{"compound": "WTeS on PtSTe", "method": "HSE06 with r2SCAN's spin-orbit shift", "theoretical lower sheet's gap [eV]": 1.23, "theoretical upper sheet's gap [eV]": 1.65}
{"compound": "2D heterostructure MoxW1−xTe2 (x = 0.25)/MoSTe", "method": "HSE06 with r2SCAN's spin-orbit shift", "theoretical lower sheet's gap [eV]": 1.490, "theoretical upper sheet's gap [eV]": 1.223}
{"compound": "2D heterostructure SnS/PtS2", "method": "HSE06 with r2SCAN's spin-orbit shift", "theoretical lower sheet's gap [eV]": 2.621, "theoretical upper sheet's gap [eV]": 2.126}
{"compound": "CaI2 on ZrSe3", "method": "HSE06 with r2SCAN's spin-orbit shift", "theoretical lower sheet's gap [eV]": 1.22, "theoretical upper sheet's gap [eV]": 4.65}
{"compound": "2D heterostructure WSi2N4/HgI2", "method": "HSE06 with r2SCAN's spin-orbit shift", "theoretical lower sheet's gap [eV]": 2.56, "theoretical upper sheet's gap [eV]": 2.73}
{"compound": "2D heterostructure MgBr2/In2Se3-tet", "method": "HSE06 with r2SCAN's spin-orbit shift", "theoretical lower sheet's gap [eV]": 1.50, "theoretical upper sheet's gap [eV]": 5.90}
{"compound": "2D heterostructure MoTeSe/MoSSe", "method": "HSE06 with r2SCAN's spin-orbit shift", "theoretical lower sheet's gap [eV]": 1.938, "theoretical upper sheet's gap [eV]": 1.592}
{"compound": "2D heterostructure MoTeS/HfNI", "method": "HSE06 with r2SCAN's spin-orbit shift", "theoretical lower sheet's gap [eV]": 1.37, "theoretical upper sheet's gap [eV]": 1.49}